First-principles data

Task: estimate the r²SCAN+rVV10 result for MgSn4Se5 (magnesium tin selenide) (space group C2/m, monoclinic).
Answer: formation energy from the elements -0.6 eV atom⁻¹

Task: estimate the hybrid DFT (HSE06) result for a (1 1 0) slab of AgHg2GaS4 (silver mercury gallium sulfide) (space group I-42m, tetragonal) (terminated by half a plane of Hg, with S beneath, from the bulk band edges).
Answer: surface electron affinity χ 5.3 eV

Task: estimate the DFT (r2SCAN) result for ZnMo2O7 (zinc molybdenum oxide) (space group P21, monoclinic).
Answer: distance to the convex hull 52 meV atom⁻¹, cohesive energy Ec 5.23 eV atom⁻¹ and volumetric mass density 3.39 g/cm^3

Task: estimate the DFT (r2SCAN) result for the Y-Ru-Ir compound Y2RuIr (space group Fm-3m, cubic).
Answer: G-modulus 59.1 GPa, Young's modulus E 154 GPa, Poisson's ratio ν 0.30, volumetric mass density 9.94 g/cm^3, incompressibility K 132 GPa and universal anisotropy factor AU 0.06